Computed values

r²SCAN gives Na2PuF6 (Immm) a mean electron effective mass of 15.00 m_e. r2SCAN+U gives monoclinic Mn7Si3O14 (P2_1) a mean electron effective mass of 42.00 m_e. r²SCAN gives monoclinic Gd(OH)S (P2_1/m) a mean electron effective mass of 2.30 m_e. r²SCAN predicts that bromide of Millon's base (Hg2NBr) has a mean electron effective mass of 0.28 m_e. r2SCAN+rVV10 predicts that triclinic C12H8N2NaO8P (P-1) has a mean electron effective mass of 11.00 m_e. r²SCAN predicts that Dion–Jacobson layered perovskite RbSr2Ta3O10 has a mean electron effective mass of 0.44 m_e. r2SCAN+rVV10 gives C8H15N3O2S (P-1) a mean electron effective mass of 4.20 m_e. LDA gives tetragonal Mg2CuAlSe4 (I-42m) a mean electron effective mass of 0.15 m_e. r²SCAN gives orthorhombic CaPdO3 (Pnma) a mean electron effective mass of 2.00 m_e. r²SCAN gives rhombohedral MnPd3O8 (R-3m) a mean electron effective mass of 1.50 m_e. r²SCAN gives Zn3Zr2TiN6 (C2/m) (remark: doubtful) a mean electron effective mass of 0.90 m_e. r²SCAN predicts that monoclinic CaPb2TeO6 (P2_1/c) has a mean electron effective mass of 0.60 m_e.